Simulation summary

Formula, Symmetry, Functional, Bandgap calculated with the DD-RSH-CAM functional [eV]
Cs2PbO2, "P-1, triclinic", DD-RSH-CAM, 3.82